Computed values

Q: What does HSE06 + SOC give for electron carriers in ZnBeS2 (zinc beryllium sulfide) [Pmc2_1, orthorhombic]?
A: The peak τ-scaled power factor σS²/τ at 300 K is 14 ×10¹⁰ W/(m K² s), the peak τ-scaled power factor σS²/τ at 600 K is 49 ×10¹⁰ W/(m K² s) and the peak τ-scaled power factor σS²/τ at 900 K is 95 ×10¹⁰ W/(m K² s).